First-principles data

La2Te4O11 (#15) was studied in r²SCAN, where its C11 equals 130 GPa, its C12 equals 31.0 GPa, its C13 equals 31.1 GPa, its C22 equals 84.4 GPa, its C23 equals 38.4 GPa and its C33 equals 65.8 GPa.
Within r²SCAN with HSE06 band edges, the Na/Ge(110) metal-semiconductor junction is found to have a ΦBn of 0.686 eV and a ΦBp of -0.0334 eV.
Within r²SCAN+rVV10, a 2D form of Ag2HfCl6 (#162) (4-layer slab) is found to have a cleavage energy of 0.20 J/m^2.
CsFeInH6 (#149) was studied in r²SCAN shifted to the HSE06 gap, where its E_onset (direct absorption, α = 1/μm) equals 3.18 eV, its calculated absorption onset relative to the band gap equals 0.19 eV, its E_onset (direct absorption, α = 10/μm) equals 4.04 eV, its direct absorption coefficient at 589 nm equals 0.00 per μm and its ideal solar conversion efficiency of a 0.5 micron thick PV cell without phonon-assisted absorption equals 2.7 %.
C4H12Cu3N20 (#2) was studied in r²SCAN+rVV10, where its E_hull equals 399 meV atom⁻¹, its atomization energy per atom equals 4.07 eV/atom and its calculated density equals 2.21 g/cm3.
The (100) surface of cubic K3Sb (Fm-3m) (ending in half a plane of K over KSb, from the bulk band edges) was studied in r²SCAN+rVV10, where its surface IP equals 2.03 eV. In the lab, K3Sb (phase not stated) shows a surface ionisation energy of 2.6 eV (film, effective photoemission threshold of photocathode).
AcHSe (#194) was studied in HSE06, where its calculated band-gap energy equals 3.26 eV.
In7SnBi5 (#8) was studied in r²SCAN+rVV10, where its EF-referenced center of mass of the occupied Sn 5p partial DOS equals -2.59 eV, its 6s orbital population per Bi atom (occupied states) equals 1.8, its EF-referenced center of mass of the occupied Bi 6s partial DOS equals -10.80 eV, its 6p orbital population per Bi atom (occupied states) equals 3.1 and its EF-referenced center of mass of the occupied Bi 6p partial DOS equals -2.71 eV.
Within AM05, Ga4N3As (P3m1) (-1.5% biaxial strain in the (10-10) plane) is found to have a calculated band-gap energy of 0.00 eV.
Within r²SCAN, Th2Zn17 (#166) is found to have a real part of the dielectric function at 633 nm of -6.1 and an absorptive part ε2 of the complex permittivity for 633 nm light of 39.
Hf4Cu2In5 (P2/m) was studied in r²SCAN, where its ωp equals 2.91 eV, its rms Fermi velocity ⟨v_F²⟩^(1/2) equals 3.44 ×10⁵ m/s, its figure of merit ρ0λ equals 21.9 ×10⁻¹⁶ Ω m², its smallest intraband plasma frequency equals 2.20 eV, its largest principal plasma frequency equals 3.70 eV and its resistivity scaling figure of merit ρλ for the best axis equals 14.7 ×10⁻¹⁶ Ω m².
Ga2TiO5 (#4) was studied in r²SCAN, where its average partial charge on gallium by Bader partitioning equals 2.03 e, its average partial charge on titanium by Bader partitioning equals 2.34 e and its average partial charge on oxygen by Bader partitioning equals -1.28 e.